Computed values

crystal	symmetry	theory	remark	result
monoclinic lanthanum palladium sulfide La₄PdS₇	No. 12	r²SCAN	-	unit cell volume (Z = 2) 598.1 Å³; volume per atom 24.92 Å³
monoclinic Ge₂BiSbSe₅	No. 8	PET-MAD-S 1.6 (machine-learned potential)	-	unit cell volume (Z = 2) 495.8 Å³
tetragonal Cu₃La₄O₄S₄	No. 121	r²SCAN	-	unit cell volume 533.4 Å³; number of atoms in the cell 30
W5Si3-type Cr₅Si₃	-	revTPSS	-	unit cell volume (Z = 4) 367.0 Å³
hexagonal Pt-Cu-Ga compound PtCuGa	No. 194	r²SCAN	-	unit cell volume (Z = 2) 81.83 Å³; volume per atom 13.64 Å³
rhombohedral rubidium silver iridium chloride RbAg₂IrCl₆	No. 148	r2SCAN+rVV10	-	unit cell volume (hexagonal axes) 830.1 Å³; number of formula units Z 3
La5Ir19P12	P-62m	GGA-PBEsol	-	unit cell volume 558.7 Å³; number of formula units Z 1
InOsO4	P21/c	r²SCAN	-	unit cell volume (24 atoms) 279.6 Å³
trigonal La-Y-Ga-Al compound LaYGa₂Al₂	No. 164	r²SCAN	-	unit cell volume (6 atoms) 138.3 Å³; volume per atom 23.06 Å³
Sc2InAlO6	R3	GGA-PBEsol	-	unit cell volume (hexagonal axes, 30 atoms) 332.0 Å³
trigonal Ag-Ga compound Ag₃Ga	No. 164	CHGNet 0.3.0 (machine-learned potential)	-	unit cell volume (Z = 1) 71.20 Å³
triclinic CdH₁₀C₈O₁₂	No. 2	r2SCAN+rVV10	-	unit cell volume 292.6 Å³; number of formula units Z 1
La2YFe2RuSi6	C2/m	r²SCAN	-	unit cell volume (24 atoms) 431.1 Å³
orthorhombic Sc-Hf-Zr compound ScHf₆Zr	No. 38	r²SCAN	-	unit cell volume 361.8 Å³; number of formula units Z 2
BaHfPt	P4/nmm	r²SCAN	-	unit cell volume (Z = 2) 170.5 Å³
SiO2	Pn-3m	r2SCAN0	-	unit cell volume (Z = 2) 52.86 Å³
LiY2RuO6	C2/m	GGA-PBEsol	-	unit cell volume 223.8 Å³; number of atoms in the cell 20
trigonal Al₂Ti₄CO	No. 164	r²SCAN	-	unit cell volume 107.0 Å³; number of formula units Z 1
hexagonal lithium tantalum oxide LiTaO₂	No. 194	r²SCAN	-	unit cell volume (8 atoms) 75.76 Å³
hexagonal Pd₃W₃Si₂Ge	No. 174	DFT-LDA	-	unit cell volume (9 atoms) 127.8 Å³
monoclinic copper aluminum telluride CuAlTe₂	No. 6	HSE06+D3	doubtful	unit cell volume 106.3 Å³; number of formula units Z 1
monoclinic Hf₄Se₅S₃	No. 6	HSE06+D3(BJ)	-	unit cell volume 278.0 Å³; number of formula units Z 1
Ti2Rh5Al	Pbam	r²SCAN	-	unit cell volume (Z = 2) 222.9 Å³
monoclinic Mo-Nb-Re compound MoNbRe₂	No. 12	r²SCAN	-	unit cell volume (Z = 2) 125.3 Å³
orthorhombic tantalum oxide Ta₂O₅	No. 55	MACE-MPA-0 (machine-learned potential)	-	unit cell volume 243.2 Å³; number of atoms in the cell 14
tetragonal Pb₆Si₃C	No. 119	GGA-PBEsol	-	unit cell volume 545.2 Å³; number of atoms in the cell 20
CdSc₂S₄ thiospinel	-	DFT-LDA	-	unit cell volume (Z = 8) 1186 Å³
orthorhombic Fe-Mn-Co-Pt compound FeMn₄CoPt₄	No. 38	r²SCAN	doubtful	unit cell volume 287.1 Å³; number of formula units Z 2
tetragonal Ba-Mg-Bi compound BaMgBi₂	No. 129	optPBE-vdW	-	unit cell volume (Z = 2) 281.5 Å³; volume per atom 35.19 Å³
triclinic OsRu₃GeSn₃	No. 1	AM05	-	unit cell volume (8 atoms) 129.6 Å³
NiGe2S2	P21/c	r²SCAN	-	unit cell volume 170.6 Å³; number of formula units Z 2; volume per atom 17.06 Å³
hexagonal niobium telluride NbTe	No. 194	vdW-DF3-opt1	-	unit cell volume (Z = 2) 85.77 Å³